First-principles data

1. RhZnF6 (R-3, rhombohedral): DFT-HSE06 net magnetization 0.12 Bohr magnetons per atom
2. Na2AgZnF8 (P-1): DFT-r2SCAN hole band mass in a direction inclined at 3° to [001] 2.3 m₀
3. TlRb3Cs2Br6 (C2/m, monoclinic): r2SCAN+rVV10 number of electrons in occupied 5p states per Cs atom 6.0, VBM-referenced center of mass of the occupied Cs 5p partial DOS -6.72 eV, number of electrons in occupied 4p states per Rb atom 6.0, VBM-referenced center of mass of the occupied Rb 4p partial DOS -9.22 eV, number of electrons in occupied 6s states per Tl atom 2.0, VBM-referenced center of mass of the occupied Tl 6s partial DOS -3.24 eV
4. baddeleyite-type HfO2, Zr at the Hf position adjacent to interstitial F: DFT-r2SCAN (remark: Zr_Hf–F_i(+1) can rearrange into a lower defect; the host may rearrange around Zr_Hf–F_i(0); Zr_Hf–F_i can rearrange into a lower defect) donor level (+/0) above Ev -0.10 eV